Calculated properties

r2SCAN meta-GGA run on tetragonal Sr₂MgIr₃Sb₄ (P4̄m2), 193Ir Mössbauer spectroscopy finished: average isomer shift relative to Ir metal = -0.45 mm/s
r²SCAN+rVV10 run on triclinic Hg₃BeS₄ (P1) finished: ΔH_f = -0.41 eV atom⁻¹
r²SCAN+rVV10 run on monoclinic KBa₃SbTe₂(100) surface (Cc) (remark: perhaps lowered by a distortion) finished: E_surf = 0.56 J m⁻²
SCAN run on TlCl (Pm-3m) finished: incompressibility = 29 GPa; vs experiment: bulk modulus 23.6 GPa
r2SCAN meta-GGA run on Mn3Fe5 (Cmmm) finished: shear modulus = 58.5 GPa, Young's modulus E = 151 GPa, Poisson ratio = 0.29, density = 7.47 g/cm3, modulus of hydrostatic compression = 121 GPa, A^U = 4.1
r2SCAN meta-GGA run on hexagonal TiTaGeC (P6₃mc) finished: electric field gradient (EFG) V_zz at carbon nuclei = 0.16 ×10²¹ V/m², EFG asymmetry parameter η at the C site = 0.00
r²SCAN+U run on triclinic K₂Cu₃FeF₁₂ (P1) finished: net magnetization = 0.13 T
GGA-PBEsol run on KBaP (F-43m) finished: ν (Hill average) = 0.297, longitudinal sound velocity v_l (polycrystalline) = 3.647 km/s, shear sound speed (polycrystalline) = 1.960 km/s, Debye temperature from elastic constants = 197.9 K
ensemble Monte Carlo (on r²SCAN's valleys corrected by HSE06) run on chalcopyrite BeSnAs₂ (I4̄2d) (remark: with couplings borrowed from higher states) finished: electron drift velocity reduction from E_peak to 2E_peak = 8 %, peak electron drift velocity = 0.86 10⁷ cm/s, field strength at which the electron drift velocity rises to 90% of its maximum = 26 kV/cm, longitudinal electron mobility (∥ E, Monte Carlo) = 530 cm2/V·s, mean electron energy ⟨E⟩ (F = 100 kV/cm) = 0.237 eV, transient electron drift velocity averaged over the initial 50 nm at 100 kV/cm = 1.08 10⁷ cm/s
r2SCAN meta-GGA run on monoclinic Y₄GaAsSe₂ (P2/m) finished: worst-axis ρ_0λ = 54.4 ×10⁻¹⁶ Ω m²
HSE06+SOC run on monoclinic Sb₂S₃ (P2₁/c), electrons in the conduction band finished: maximum power factor per unit relaxation time (PF/τ) at 300 K = 4.2 ×10¹⁰ W/(m K² s), maximum power factor per unit relaxation time (PF/τ) at 600 K = 14 ×10¹⁰ W/(m K² s), maximum power factor per unit relaxation time (PF/τ) at 900 K = 26 ×10¹⁰ W/(m K² s)
r²SCAN+rVV10 run on melt-quenched amorphous Ti₀.₅₃Hf₀.₂₇Mg₀.₂O₁.₈ (remark: a learned potential made the glass) finished: density = 5.459 g/cm3, elastic modulus = 126.571 GPa, mean number of nearest neighbours around a cation = 5.767, average bond distance = 2.014 angstrom, formation energy per atom (E_form) = -3.378 eV atom⁻¹
MS-PBEl run on monoclinic Ca₂HfZrAs₄ (P2/m) finished: ΔH_f = -1.18 eV atom⁻¹
r2SCAN meta-GGA run on tetragonal NbSiSb (P4/nmm), neutral Nb vacancy, Nb-rich finished: formation enthalpy = 2.96 eV
r²SCAN+rVV10 run on orthorhombic NiIr₂Se₅ (Cmcm) finished: average net Bader charge per Ni atom = 0.46 e, average net Bader charge per Ir atom = 0.22 e, average net Bader charge per Se atom = -0.18 e
r2SCAN meta-GGA run on HoTaF8 (Cccm) (remark: 4f moments left out) finished: magnetic moment = 0.00 Bohr magnetons per atom